1. BaSr2S3 (Immm): r2SCAN+rVV10 isochoric specific heat at 298 K 0.348 J/(g K)
2. platinum dinitrate (P2₁/c, no. 14): r2SCAN+rVV10 isochoric specific heat at 298 K 0.422 J/(g K)